GGA-PBEsol gives NbIr2 in P6/mmm (remark: doubtful) an elastic modulus C33 of 480.1 GPa. HSE predicts that V4GaGe in P4/mmm has an elastic modulus C33 of 322.6 GPa, an elastic modulus C44 of 107.6 GPa, a Poisson's ratio from the Hill-averaged bulk and shear moduli of 0.288, a longitudinal acoustic velocity (polycrystalline average) of 6.646 km/s, a polycrystalline shear wave velocity of 3.626 km/s and a Debye temperature Θ_D from the average sound velocity of 506.6 K. PBE0 predicts that diamond cubic Sn has an elastic modulus C33 of 72.3 GPa, an elastic modulus C44 of 37.0 GPa and an elastic modulus C66 of 37.0 GPa. In the lab, it shows a C44 of 36.2 GPa (semiconducting form). GGA-PBEsol gives LaAuPdGe2 in I-4m2 an elastic modulus C33 of 170.7 GPa, an elastic modulus C44 of 52.21 GPa, a directionally averaged bare plasma frequency of 5.282 eV, an intraband plasma energy for polarisation parallel to the basal plane of 4.686 eV, a ħω_p,c of 6.309 eV and a direction-averaged ρλ of 13.43 10⁻¹⁶ Ω m². GGA-PBEsol gives AlNbMo4 in P-3m1 an elastic modulus C33 of 369.6 GPa, an elastic modulus C44 of 73.48 GPa, a Poisson's ratio from the Hill-averaged bulk and shear moduli of 0.345, a longitudinal acoustic velocity (polycrystalline average) of 6.051 km/s, a polycrystalline shear wave velocity of 2.945 km/s and a Debye temperature Θ_D from the average sound velocity of 394.6 K. rVV10 gives NbReS3Se in P3m1 an elastic modulus C33 of 80.09 GPa, an elastic modulus C44 of 11.48 GPa and a Poisson's ratio from the Hill-averaged bulk and shear moduli of 0.316. HSE predicts that Pd5Sn2 in P4/mmm has an elastic modulus C33 of 193.8 GPa, an elastic modulus C44 of 79.39 GPa, a Poisson's ratio from the Hill-averaged bulk and shear moduli of 0.336, a longitudinal acoustic velocity (polycrystalline average) of 4.561 km/s, a polycrystalline shear wave velocity of 2.269 km/s and a Debye temperature Θ_D from the average sound velocity of 293.6 K. GGA-PBEsol gives Hf8Si in I4/mmm an elastic modulus C33 of 157.9 GPa, an elastic modulus C44 of 74.59 GPa, a Poisson's ratio from the Hill-averaged bulk and shear moduli of 0.313, a longitudinal acoustic velocity (polycrystalline average) of 3.735 km/s, a polycrystalline shear wave velocity of 1.950 km/s and a Debye temperature Θ_D from the average sound velocity of 238.2 K. GGA-PBEsol gives Hf4MoPd3 in P4/mmm an elastic modulus C33 of 210.8 GPa, an elastic modulus C44 of 52.23 GPa, a Poisson's ratio from the Hill-averaged bulk and shear moduli of 0.378, a longitudinal acoustic velocity (polycrystalline average) of 4.111 km/s, a polycrystalline shear wave velocity of 1.820 km/s and a Debye temperature Θ_D from the average sound velocity of 234.6 K. optB86b-vdW gives L10 NbIr an elastic modulus C33 of 459 GPa, an elastic modulus C44 of 139 GPa and an elastic modulus C66 of 49.7 GPa. OFR2 predicts that B1 NaI has an elastic modulus C33 of 38.1 GPa, an elastic modulus C44 of 7.6 GPa and an elastic modulus C66 of 7.6 GPa. When it is measured, the C44 is 7.34 GPa (rocksalt). r²SCAN gives Hf6GaBi2 in P-62m an elastic modulus C33 of 154.5 GPa, an elastic modulus C44 of 64.39 GPa, a Poisson's ratio from the Hill-averaged bulk and shear moduli of 0.287, a longitudinal acoustic velocity (polycrystalline average) of 3.821 km/s, a polycrystalline shear wave velocity of 2.086 km/s and a Debye temperature Θ_D from the average sound velocity of 247.4 K. r²SCAN predicts that Co4ZnIn3 in P4/mmm has an elastic modulus C33 of 231.8 GPa, an elastic modulus C44 of 99.61 GPa, a Poisson's ratio from the Hill-averaged bulk and shear moduli of 0.293, a longitudinal acoustic velocity (polycrystalline average) of 5.207 km/s, a polycrystalline shear wave velocity of 2.817 km/s and a Debye temperature Θ_D from the average sound velocity of 389.7 K. GGA-PBEsol predicts that V2Ta4C3N3 in P3m1 has an elastic modulus C33 of 812.1 GPa, an elastic modulus C44 of 152.7 GPa, a Poisson's ratio from the Hill-averaged bulk and shear moduli of 0.256, a longitudinal acoustic velocity (polycrystalline average) of 6.882 km/s, a polycrystalline shear wave velocity of 3.941 km/s and a Debye temperature Θ_D from the average sound velocity of 600.1 K. GGA-PBEsol predicts that MoIr7 in P-6m2 has an elastic modulus C33 of 688.3 GPa, an elastic modulus C44 of 121.5 GPa, a Poisson's ratio from the Hill-averaged bulk and shear moduli of 0.304, a longitudinal acoustic velocity (polycrystalline average) of 5.350 km/s, a polycrystalline shear wave velocity of 2.841 km/s and a Debye temperature Θ_D from the average sound velocity of 390.6 K. GGA-PBEsol gives TiMo2N in P4/nmm an elastic modulus C33 of 509.3 GPa, an elastic modulus C44 of 99.83 GPa, a Poisson's ratio from the Hill-averaged bulk and shear moduli of 0.293, a longitudinal acoustic velocity (polycrystalline average) of 7.166 km/s, a polycrystalline shear wave velocity of 3.879 km/s and a Debye temperature Θ_D from the average sound velocity of 555.0 K.